DFT results

[PBE+U] CaAgCoF6 (No. 163): cell volume V (Z = 2) = 262.4 Å³
[MS-B86bl] Hf2ZrIr6Pt3 (No. 12): unit cell volume = 366.8 Å³, number of formula units Z = 2, volume per atom = 15.28 Å³